Computed values

trigonal Tl2Rh2SnS6 in P-31m; DFT (r2SCAN); electric field gradient Vzz at Tl: -10.4 ×10²¹ V/m²; EFG asymmetry (Tl): 0.00; electric field gradient Vzz at Rh: 1.71 ×10²¹ V/m²; EFG asymmetry (Rh): 0.00; electric field gradient Vzz at Sn: 7.88 ×10²¹ V/m²; EFG asymmetry (Sn): 0.00
monoclinic K3RhF6 in C2/m; DFT (r2SCAN); electric field gradient Vzz at Rh: 0.39 ×10²¹ V/m²; EFG asymmetry (Rh): 0.10
NaB3H8 in Pmn21; r2SCAN+rVV10; electric field gradient Vzz at Na: -0.24 ×10²¹ V/m²; EFG asymmetry (Na): 0.32; unsigned quadrupole coupling constant (QCC) of Na: 0.605 MHz; highest ν_NQR(Na): 0.308 MHz
monoclinic CsCuPaS4 in P2_1/m; r2SCAN+rVV10; electric field gradient Vzz at Cs: 6.15 ×10²¹ V/m²; EFG asymmetry (Cs): 0.61; unsigned quadrupole coupling constant (QCC) of Cs: 0.510 MHz; highest ν_NQR(Cs): 0.105 MHz; electric field gradient Vzz at Cu: -4.54 ×10²¹ V/m²; EFG asymmetry (Cu): 0.88
orthorhombic Ag2ZnBr2Cl2 in Pmn2_1; r2SCAN+rVV10; electric field gradient Vzz at Ag: -5.39 ×10²¹ V/m²; EFG asymmetry (Ag): 0.61; electric field gradient Vzz at Zn: -1.70 ×10²¹ V/m²; EFG asymmetry (Zn): 0.29; unsigned quadrupole coupling constant (QCC) of Zn: 5.01 MHz; highest ν_NQR(Zn): 1.48 MHz
orthorhombic Pb4MgTiNb2O12 in Pmm2; DFT (r2SCAN); electric field gradient Vzz at Mg: -0.27 ×10²¹ V/m²; EFG asymmetry (Mg): 0.10; unsigned quadrupole coupling constant (QCC) of Mg: 1.31 MHz; highest ν_NQR(Mg): 0.392 MHz; electric field gradient Vzz at Ti: 2.60 ×10²¹ V/m²; EFG asymmetry (Ti): 0.47
orthorhombic La2Ni4Al3 in Cmce; DFT (r2SCAN); electric field gradient Vzz at La: 10.2 ×10²¹ V/m²; EFG asymmetry (La): 0.11; unsigned quadrupole coupling constant (QCC) of La: 50.8 MHz; highest ν_NQR(La): 10.9 MHz
hexagonal Y3Pt2CuIn3 in P-62m; DFT (r2SCAN); electric field gradient Vzz at In: -7.33 ×10²¹ V/m²; EFG asymmetry (In): 0.39; unsigned quadrupole coupling constant (QCC) of In: 137 MHz; highest ν_NQR(In): 22.5 MHz
hexagonal AgCm3SnS7 in P6_3; DFT (r2SCAN); electric field gradient Vzz at Ag: 14.3 ×10²¹ V/m²; EFG asymmetry (Ag): 0.00; electric field gradient Vzz at Sn: -3.31 ×10²¹ V/m²; EFG asymmetry (Sn): 0.00
BaRu2Xe5F22 in Fmmm; DFT (r2SCAN); electric field gradient Vzz at Ba: 4.20 ×10²¹ V/m²; EFG asymmetry (Ba): 0.79; unsigned quadrupole coupling constant (QCC) of Ba: 24.0 MHz; highest ν_NQR(Ba): 13.2 MHz; electric field gradient Vzz at Ru: 2.92 ×10²¹ V/m²; EFG asymmetry (Ru): 0.02
SrFePuO6 in P-31c; r2SCAN+U; electric field gradient Vzz at Sr: -4.01 ×10²¹ V/m²; EFG asymmetry (Sr): 0.00; unsigned quadrupole coupling constant (QCC) of Sr: 29.5 MHz; highest ν_NQR(Sr): 4.92 MHz; electric field gradient Vzz at Fe: 1.64 ×10²¹ V/m²; EFG asymmetry (Fe): 0.00
monoclinic SbAsO4 in P2_1/c; DFT (r2SCAN); electric field gradient Vzz at Sb: -26.1 ×10²¹ V/m²; EFG asymmetry (Sb): 0.34; unsigned quadrupole coupling constant (QCC) of Sb: 342 MHz; highest ν_NQR(Sb): 100 MHz; electric field gradient Vzz at As: -10.6 ×10²¹ V/m²; EFG asymmetry (As): 0.26